Calculated properties

We ran GGA-PBEsol on BaHfMoO₆ in F4̄3m, #216 and found that its unit cell volume (Z = 4) is 511.9 Å³. We ran MACE-MPA-0 (machine-learned potential) on K₂AgSb in Cmcm, #63 and found that its unit cell volume (Z = 4) is 556.5 Å³. When K2CaPdF6 in R-3 is calculated with r²SCAN, the unit cell volume (hexagonal axes) is 480.6 Å³, the number of formula units Z is 3 and the volume per atom is 16.02 Å³. We ran GGA-PBEsol on MoCr₂Si₆ in C222, #21 and found that its unit cell volume is 220.6 Å³ and its number of formula units Z is 2. We ran GGA-PBEsol on Sn₄AsP₃ in Pm3̄m, #221 and found that its unit cell volume is 172.4 Å³ and its number of formula units Z is 1. We ran HSE on SrBi₂HfO₆ in R3, #146 and found that its unit cell volume (hexagonal axes, 30 atoms) is 484.3 Å³. We ran r²SCAN on Pd₄PtAu₇ in P3̄m1, #164 and found that its unit cell volume is 197.0 Å³, its number of formula units Z is 1 and its volume per atom is 16.42 Å³. We ran r²SCAN on Ge₂MnTe₄ in C2/m, #12 and found that its unit cell volume (Z = 2) is 391.3 Å³ and its volume per atom is 27.95 Å³. When PdGeSe₄ in P2/m, #10 is calculated with rVV10, the unit cell volume (6 atoms) is 138.3 Å³. We ran r²SCAN on ScRhH in Pmma and found that its unit cell volume (6 atoms) is 71.94 Å³. We ran GGA-PBEsol on FePd₃Ag in C2/m, #12 (remark: doubtful: the cells may differ in a second way, such as a distortion that only some of them made, so their differences needn't come from the stated change) and found that its unit cell volume (20 atoms) is 289.0 Å³. We ran r²SCAN on Hf2SiAs3 in P-4m2 and found that its unit cell volume is 108.6 Å³, its number of formula units Z is 1 and its volume per atom is 18.10 Å³. When BaGe in Cmcm is calculated with r2SCAN+rVV10, the unit cell volume is 259.4 Å³, the number of atoms in the cell is 8 and the volume per atom is 32.42 Å³. We ran GGA-PBEsol on Ta₃GeSi₅ in C2, #5 and found that its unit cell volume is 262.2 Å³ and its number of atoms in the cell is 18. When Ba4TeSI2 in P2/m is calculated with GGA-PBEsol, the unit cell volume (8 atoms) is 309.5 Å³. We ran PET-OMat-S (machine-learned potential) on CuPt-ordered InGaSb₂ in R3m, #160 and found that its unit cell volume (hexagonal axes) is 399.8 Å³, its number of formula units Z is 3 and its volume per atom is 33.32 Å³. We ran DFT-LDA on ScTiPd2Sn2 in P-4m2 and found that its unit cell volume (6 atoms) is 117.3 Å³. When Zr₂Au₃Al₅ in Cmc2₁, #36 is calculated with r2SCAN+rVV10, the unit cell volume (40 atoms) is 698.8 Å³ and the volume per atom is 17.47 Å³. When Fe₂CoSn in F4̄3m, #216 is calculated with HSE, the unit cell volume (Z = 4) is 230.8 Å³ and the volume per atom is 14.42 Å³. We ran DFT-LDA on UPS in P4/nmm, #129 and found that its unit cell volume (6 atoms) is 104.6 Å³ and its volume per atom is 17.44 Å³. When scheelite-type BaMoO₄ in I4₁/a, #88 is calculated with PET-OMat-S (machine-learned potential), the unit cell volume (Z = 4) is 418.1 Å³. When Zr₄NbZn₅ in P4/mmm, #123 is calculated with PET-MAD-S 1.6 (machine-learned potential), the unit cell volume (Z = 1) is 178.1 Å³. When SrPdP6 in C2/m is calculated with PET-OMat-S (machine-learned potential), the unit cell volume is 356.4 Å³, the number of formula units Z is 2 and the volume per atom is 22.28 Å³. When Eu4Sb2O in I4/mmm is calculated with GGA-PBEsol, the unit cell volume is 374.5 Å³, the number of atoms in the cell is 14 and the volume per atom is 26.75 Å³. We ran SevenNet-0 (machine-learned potential) on Mn in Fm3̄m, #225 and found that its unit cell volume (4 atoms) is 43.18 Å³. When α-LiErO₂ is calculated with r²SCAN, the unit cell volume (16 atoms) is 196.3 Å³. When Sn2Si2CGe3 in Amm2 is calculated with GGA-PBEsol, the unit cell volume (Z = 2) is 340.9 Å³ and the volume per atom is 21.31 Å³. When AlGaSeSTe in Cc is calculated with SevenNet-0 (machine-learned potential), the unit cell volume is 572.6 Å³ and the number of formula units Z is 4. When As₂S₃ in P1̄, #2 is calculated with HSE06+D3, the unit cell volume is 463.0 Å³, the number of formula units Z is 4 and the volume per atom is 23.15 Å³. We ran r²SCAN on MgCu₄ZnIn₂ in P4/mmm, #123 and found that its unit cell volume is 120.4 Å³, its number of formula units Z is 1 and its volume per atom is 15.05 Å³. When SeO₂ in Ama2, #40 is calculated with r2SCAN+D4, the unit cell volume (12 atoms) is 169.7 Å³ and the volume per atom is 14.14 Å³. When Tl₂PdSe₂ in Pbam, #55 is calculated with r2SCAN+rVV10, the unit cell volume (Z = 2) is 253.6 Å³.